Simulation summary

With r2SCAN+rVV10, we obtain for Pm-3m TmIn3(100) on top of P4_2/mnm MgF2(100) a minimum interfacial distance of 2.19 angstrom and a potential step due to the interface dipole of -0.11 eV.
With r2SCAN meta-GGA, we obtain for BaAlBO4 (Cm) (remark: signs depend on the cell's orientation) a d11 (SHG) of -3.27 pm/V, a d33 (SHG) of -3.00 pm/V, a d32 (SHG) of 1.89 pm/V, a d12 (SHG) of 1.73 pm/V, a d13 (SHG) of 1.18 pm/V and a d31 (SHG) of 1.11 pm/V.